PET-MAD-S 1.6 (machine-learned potential) run on nickel germanide (NiGe) (Pmmn) finished: lowest Γ-point phonon frequency excluding acoustic modes (imaginary reported as negative) = 109.1 cm-1